[r²SCAN+SOC] AlWV [Cmcm]: unit cell volume = 174.0 Å³, number of atoms in the cell = 12, volume per atom = 14.50 Å³
[DFT-PBEsol] half-Heusler ScPdSb [F-43m]: unit cell volume (Z = 4) = 249.1 Å³, volume per atom = 20.76 Å³
[DFT (r2SCAN)] Mn2Fe3Co [P4mm]: volume of the conventional unit cell (Z = 1) = 73.02 Å³, volume per atom = 12.17 Å³
[DFT (r2SCAN)] SiGe₂S₆ [Fdd2]: unit cell volume = 1977 Å³, number of formula units Z = 8
[MACE-MPA-0 (machine-learned potential)] SrCs₂Se₂O₈ [R3̄m]: unit cell volume (hexagonal axes, 39 atoms) = 741.7 Å³, volume per atom = 19.02 Å³
[r²SCAN+rVV10] SnGe₃Te₄ [R3m]: conventional cell volume (hexagonal axes, 24 atoms) = 691.7 Å³, volume per atom = 28.82 Å³
[DFT-PBEsol] Zn₂HgMgTe₂Se₂ [P1]: cell volume = 220.7 Å³, number of formula units Z = 1, volume per atom = 27.59 Å³
[DFT (LDA)] MgCu₃ [Pm3̄m]: unit cell volume = 48.53 Å³, number of formula units Z = 1